crystal	space group	method	result
LuNi3Si7	R-3c	DFT-PBE	unit cell volume (hexagonal axes, 66 atoms) 908.8 Å³
Sc3Ni3Si	Cmcm	DFT-r2SCAN	unit cell volume 441.3 Å³; number of atoms in the cell 28
CaSb2Se2S2	R-3m	r2SCAN+rVV10	unit cell volume (hexagonal axes, Z = 3) 536.3 Å³; volume per atom 25.54 Å³
BaCuSbTe3	P21/m	SevenNet-0 (machine-learned potential)	unit cell volume 405.5 Å³; number of formula units Z 2; volume per atom 33.79 Å³
zirconium oxide	Pbcn	DFT-HSE06	unit cell volume 148.9 Å³; number of formula units Z 4
Zn6S5Se	R3	DFT-HSE06	unit cell volume (hexagonal axes) 737.2 Å³; number of atoms in the cell 36
MnGaAlO4	Imma	PBE+U	unit cell volume 298.8 Å³; number of atoms in the cell 28; volume per atom 10.67 Å³
Pb2LaTaO6	P4/mmm	MACE-MPA-0 (machine-learned potential)	unit cell volume (10 atoms) 162.9 Å³
C2N2S3	Pnma	HSE06+D3	unit cell volume (28 atoms) 572.9 Å³; volume per atom 20.46 Å³
Ca3BiP	Pm-3m	r2SCAN+rVV10	unit cell volume 156.2 Å³; number of atoms in the cell 5; volume per atom 31.24 Å³
elemental silver	-	SCC-DFTB (tight binding)	unit cell volume 77.06 Å³; number of atoms in the cell 4
ZnPb2SnO5	P3m1	rev-vdW-DF2	unit cell volume (9 atoms) 144.4 Å³; volume per atom 16.05 Å³